When monoclinic BaYTiN$_{3}$ (C2/c, #15) is calculated with HSEsol, the static dielectric constant is 29.3. When monoclinic Ba$_{2}$GeS$_{4}$ (P2$_{1}$/m, #11) is calculated with r²SCAN and r²SCAN+rVV10, the static dielectric constant is 12.7. We ran r²SCAN on Mg3Nb2O8 (C2/m) and found that its static dielectric constant is 8.5. When tetragonal AlVAsO$_{6}$ (P4$_{2}$nm, #102) is calculated with r²SCAN+U and HSE06, the static dielectric constant is 20.8. When triclinic LuV$_{2}$O$_{6}$ (P$\bar{1}$, #2) is calculated with r²SCAN+U, with HSE06's ε∞, the static dielectric constant is 17.5. We ran GGA-PBEsol on tetragonal ordered RbMgP$_{0.5}$Sb$_{0.5}$ (P4mm, #99) (remark: doubtful) and found that its static dielectric constant is 12.3. When monoclinic CaCuZnTa$_{2}$N$_{5}$ (Cc, #9) is calculated with HSE06, the static dielectric constant is 12.6. Experimentally, K2Mo3O10 (C2/c) has a static permittivity of 5.6 (ceramic, microwave, sintered at 520 C). We ran r²SCAN0 on monoclinic K$_{2}$Mo$_{3}$O$_{10}$ (C2/c, #15) and found that its static dielectric constant is 8.2. We ran r²SCAN on triclinic KYHP$_{3}$O$_{10}$ (P$\bar{1}$, #2) and found that its static dielectric constant is 7.0. We ran r²SCAN+U+rVV10 and HSE06 on monoclinic CrSiF$_{6}$·4H$_{2}$O (P2$_{1}$/c, #14) and found that its static dielectric constant is 5.1. We ran r²SCAN on Cu3MoO3F3 (R3) and found that its static dielectric constant is 17.2. Measurements on LiTaO3 (R3c) find a static permittivity of 45 (single crystal). We ran GGA-PBEsol on ferroelectric LiTaO3 (R3c) and found that its static dielectric constant is 40.8. We ran r²SCAN+U and HSE06 on monoclinic CsMoP$_{2}$O$_{7}$ (P2$_{1}$/c, #14) and found that its static dielectric constant is 6.0. In the lab, SnO2 (P42/mnm) shows a static permittivity of 9 (ceramic). We ran r²SCAN on monoclinic SnO$_{2}$ (C2/m, #12) and found that its static dielectric constant is 8.2. We ran GGA-PBEsol on rhombohedral Ba$_{2}$SrH$_{3}$O$_{3}$Br$_{3}$ (R3, #146) (ε = +2% along [11$\bar{2}$0], all other strain components zero) and found that its static dielectric constant is 10.5. When monoclinic La$_{4}$N$_{2}$Se$_{2}$S (C2/m, #12) is calculated with r²SCAN, the static dielectric constant is 22.1.